Simulation summary

r2SCAN + spin-orbit coupling predicts that holes in K3ReO2(CN)4 [P-1] (remark: The holes are so heavy that they may hop rather than move in bands, which the calculation assumes) has a Seebeck coefficient S at T = 900 K and doping concentration 1e+18 cm⁻³ of 774 uV/K, a Seebeck coefficient S at T = 900 K and doping concentration 1e+19 cm⁻³ of 576 uV/K, a Seebeck coefficient S at T = 900 K and doping concentration 1e+20 cm⁻³ of 376 uV/K and a Seebeck coefficient S at T = 900 K and doping concentration 1e+21 cm⁻³ of 167 uV/K. HSE06 + spin-orbit coupling gives conduction electrons in Ba3Si6O9N4 [P3] a Seebeck coefficient S at T = 900 K and doping concentration 1e+18 cm⁻³ of -532 uV/K, a Seebeck coefficient S at T = 900 K and doping concentration 1e+19 cm⁻³ of -335 uV/K, a Seebeck coefficient S at T = 900 K and doping concentration 1e+20 cm⁻³ of -153 uV/K and a Seebeck coefficient S at T = 900 K and doping concentration 1e+21 cm⁻³ of -37 uV/K. r2SCAN + spin-orbit coupling predicts that conduction electrons in thulium palladium arsenide (TmPdAs) [Pnma] (remark: The undoped crystal's own electrons and holes change the coefficient by 10 μV/K or more up to 10¹⁹ per cm³ at 300 K, up to 10²⁰ at 600 K and up to 10²⁰ at 900 K, and the second set's often at heavier doping and lower temperature too. Those values hang on the gap, and on giving electrons and holes the same relaxation time. r2SCAN usually makes a gap too narrow. In the DFT code and without spin-orbit coupling, HSE06 gives these bands no gap) has a Seebeck coefficient S at T = 900 K and doping concentration 1e+18 cm⁻³ of -17 uV/K, a Seebeck coefficient S at T = 900 K and doping concentration 1e+19 cm⁻³ of -25 uV/K, a Seebeck coefficient S at T = 900 K and doping concentration 1e+20 cm⁻³ of -93 uV/K and a Seebeck coefficient S at T = 900 K and doping concentration 1e+21 cm⁻³ of -120 uV/K. r2SCAN + spin-orbit coupling predicts that conduction electrons in CdSnSbP [Cc] (remark: The undoped crystal's own electrons and holes change the coefficient by 10 μV/K or more up to 10¹⁸ per cm³ at 600 K and up to 10¹⁸ at 900 K, and the second set's often at heavier doping and lower temperature too. Those values hang on the gap, and on giving electrons and holes the same relaxation time. r2SCAN usually makes a gap too narrow. HSE06 gives these bands a gap of 0.56 eV) has a Seebeck coefficient S at T = 900 K and doping concentration 1e+18 cm⁻³ of -148 uV/K, a Seebeck coefficient S at T = 900 K and doping concentration 1e+19 cm⁻³ of -146 uV/K and a Seebeck coefficient S at T = 900 K and doping concentration 1e+20 cm⁻³ of -147 uV/K.